[DFT-r2SCAN] ordered Hf0.5Zr0.5Fe2 (F-43m, cubic): fraction of the positive contribution to thermal expansion canceled by modes with negative Grüneisen parameters at room temperature (r2SCAN) = 0.00 %, direction-averaged CLTE at room temperature (full QHA with r2SCAN) = 8.2 ppm/°C
[DFT-r2SCAN] titanium tantalum boride TiTa3B8 (P6/mmm, hexagonal): fraction of the positive contribution to thermal expansion canceled by modes with negative Grüneisen parameters at room temperature (r2SCAN) = 0.00 %, direction-averaged CLTE at room temperature (full QHA with r2SCAN) = 6.5 ppm/°C
[DFT-r2SCAN] AlB2 (aluminum diboride) (P6/mmm, hexagonal): fraction of the positive contribution to thermal expansion canceled by modes with negative Grüneisen parameters at room temperature (r2SCAN) = 0.00 %, direction-averaged CLTE at room temperature (full QHA with r2SCAN) = 10.8 ppm/°C, mean thermal pressure coefficient over 300–1000 K (r2SCAN) = 6.96 MPa/K